tetragonal zirconium titanate (space group I4_1/a) / r2SCAN / unit cell volume: 258.0 Å³ / number of atoms in the cell: 24
CuPt-ordered In2AsSb / PBEsol / cell volume (hexagonal axes, 12 atoms): 377.0 Å³ / volume per atom: 31.42 Å³
tetragonal MgMn(HF2)2F2 (space group P4/mnc) / PBE0 / volume of the unit cell (20 atoms): 243.4 Å³
LiNbRhGa (space group F-43m) / r2SCAN / unit cell volume (16 atoms): 227.2 Å³
Cu2ZnSiSe2S2 (space group C2) / r2SCAN / unit cell volume (16 atoms): 310.9 Å³ / volume per atom: 19.43 Å³
monoclinic Ba2ZnO2Br2 (space group C2/m) / r2SCAN / conventional cell volume: 350.7 Å³ / number of atoms in the cell: 14
hexagonal Zr3Pt2RhZn3 (space group P-62m) / PBEsol / volume of the conventional unit cell (Z = 1): 150.4 Å³
NaCu3ZrSe2S2 (space group Cmm2) / SevenNet-l3i5 (machine-learned potential) / volume of the conventional unit cell (18 atoms): 399.7 Å³
orthorhombic HfNi3 (space group Pmmn) / r²SCAN-L / unit-cell volume: 102.9 Å³ / number of atoms in the cell: 8
tetragonal ZrTaGa4Al6 (space group I-42m) / r2SCAN / unit-cell volume (Z = 2): 417.3 Å³
WC-type niobium nitride / HSE06 / volume of the conventional unit cell (Z = 1): 21.27 Å³ / volume per atom: 10.63 Å³
monoclinic Bi3SbTe3 (space group P2_1/m) / r2SCAN / cell volume V: 526.3 Å³ / number of formula units Z: 2
rhombohedral Cd4ZnTe5 (space group R3m) / PBEsol / cell volume (hexagonal axes): 988.4 Å³ / number of atoms in the cell: 30
MnPtTe4 (space group P2/m) / PET-OMat-S (machine-learned potential) / cell volume V (Z = 1): 156.3 Å³
tetragonal CeCu2BiO2Se2 (space group P4mm) / PBEsol+U / volume of the unit cell: 134.1 Å³ / number of atoms in the cell: 8
rhombohedral copper indium sulfide (space group R3m) / PBE / volume of the unit cell (hexagonal axes, Z = 3): 244.6 Å³
hexagonal Be5Hf (space group P6/mmm) / RPBE / cell volume (6 atoms): 62.60 Å³ / volume per atom: 10.43 Å³
rhombohedral NbHfCN (space group R3m) / HSE06 / conventional cell volume (hexagonal axes, Z = 3): 136.6 Å³
rhombohedral Ba2LaSbO6 (space group R-3) / PBEsol / unit cell volume (hexagonal axes, 30 atoms): 480.4 Å³
defect chalcopyrite zinc indium selenide / PET-MAD-S 1.6+D3(BJ) (machine-learned potential) / unit-cell volume (Z = 2): 374.4 Å³
half-Heusler LiMgAs / r2SCAN / unit-cell volume (Z = 4): 233.2 Å³
Hf3SnB (space group Cmcm) / r2SCAN / unit cell volume: 379.6 Å³ / number of formula units Z: 4
Sr2Mn(CO3)F5 (space group P21/c) / r²SCAN+U / volume of the conventional unit cell (Z = 4): 645.6 Å³
orthorhombic BaSrZr2O6 (space group Pmm2) / rigid-ion Morse (force field) (remark: doubtful) / unit-cell volume: 145.8 Å³ / number of formula units Z: 1
orthorhombic In4Al2P3As3 (space group Pmm2) / PET-OMat-S (machine-learned potential) / unit cell volume: 310.1 Å³ / number of formula units Z: 1
trigonal vanadium disulfide (space group P-3m1) / LDA / unit cell volume: 46.24 Å³ / number of formula units Z: 1 / volume per atom: 15.41 Å³
Ba8As4OF2 (space group I4/mmm) / r²SCAN+rVV10 / volume of the unit cell: 927.6 Å³ / number of atoms in the cell: 30
monoclinic LuCuTe2 (space group P2_1/m) / r²SCAN+rVV10 / unit-cell volume: 211.4 Å³ / number of formula units Z: 2
triclinic C15H11N3O3 (space group P-1) / r²SCAN+rVV10 / unit cell volume (Z = 2): 604.8 Å³ / volume per atom: 9.450 Å³
monoclinic Sn2STe (space group Pm) / PBE / volume of the conventional unit cell: 121.2 Å³ / number of formula units Z: 1 / volume per atom: 30.30 Å³
tetragonal HfRu2P2 (space group I4/mmm) / LDA / cell volume V: 140.3 Å³ / number of atoms in the cell: 10 / volume per atom: 14.03 Å³
HgAl2Te4 (space group I-4) / PET-MAD-S 1.6 (machine-learned potential) / cell volume V (Z = 2): 460.7 Å³ / volume per atom: 32.91 Å³